Calculated properties

Crystal & Symmetry & Case & Method & Result \\
\hline
Ba$_{3}$ZnIn$_{4}$ & No. 59 & - & DFT-r2SCAN & resistivity times mean free path along worst axis 109 ×10⁻¹⁶ Ω m² \\
Ac$_{2}$MgFeO$_{6}$ & No. 12 & - & r2SCAN+U & magnetisation 0.37 T \\
C$_{9}$H$_{9}$CuNO$_{2}$S & No. 2 & - & r2SCAN+rVV10 & bulk over shear modulus 2.57; longitudinal sound speed 3.30 km/s; transverse sound speed 1.67 km/s; mean sound speed 1.87 km/s; Debye temperature 262 K; minimum lattice thermal conductivity 0.82 W/(m K) \\
Fe$_{2}$TiO$_{5}$ & No. 15 & at 300 K & r2SCAN+U & lattice thermal conductivity 5.1 W/(m K); isotopically pure lattice thermal conductivity 5.1 W/(m K); lattice thermal conductivity in 100 nm grains 3.8 W/(m K); lattice thermal diffusivity 1.7 mm²/s; isochoric heat capacity 3.00 MJ/(m³ K); heat capacity weighted anharmonic linewidth percent of frequency 3.3 \\